Calculated properties

Ca2Pt6Si (C2/m) | r2SCAN meta-GGA | elastic tensor component C11 270 GPa | elastic tensor component C12 107 GPa | elastic tensor component C13 113 GPa | elastic tensor component C22 271 GPa | elastic tensor component C23 117 GPa | elastic tensor component C33 220 GPa
MgInF5 (C2/c), p-type carriers | HSE06 + SOC (remark: The holes are so heavy that they may hop rather than move in bands, which the calculation assumes) | peak τ-scaled power factor σS²/τ at 300 K 13 ×10¹⁰ W/(m K² s) | peak τ-scaled power factor σS²/τ at 600 K 16 ×10¹⁰ W/(m K² s) | peak τ-scaled power factor σS²/τ at 900 K 15 ×10¹⁰ W/(m K² s)
amorphous Cu44Zr44Al8Co2Hf2 | r2SCAN meta-GGA (remark: a learned potential made the glass) | mass density 7.25 g/cm3
CrFe2Ir3 (Cmmm) | r2SCAN meta-GGA | calculated bandgap energy 0.00 eV
BaNi(SO4)2 (C2/m) | r²SCAN+U | b-axis hole mass m_h,b 2.8 mₑ | a-axis hole effective mass 4.5 mₑ
BaCaAg2P2 (P-3m1), at 300 K | r2SCAN meta-GGA | cubic anharmonic force as a percentage of the harmonic force at classical thermal displacements 22 | 4ph percentage of the scattering rate of heat-carrying modes 11 | 100 × κ_C/(κ_P + κ_C) 4
CaZn5Al2 (Immm) | r2SCAN meta-GGA | Bader volume averaged over Ca sites 14.8 Å³ | Bader volume averaged over Zn sites 19.7 Å³ | Bader volume averaged over Al sites 14.3 Å³
TaNb2Rh5 (Pbam) | r2SCAN meta-GGA | atomic volume 15.2 Å3/atom